DFT results

Formula & Space group & Functional & Result \\
\hline
Au2SbF8 & C2/m & r2SCAN+rVV10 & real part of the dielectric function at 633 nm 2.0; ε″(633 nm) 0.37 \\
PbNi2F9 & C2 & r2SCAN+U & average Bader volume per Pb atom 13.9 Å3; average Bader volume per Ni atom 7.8 Å3; average Bader volume per F atom 13.5 Å3 \\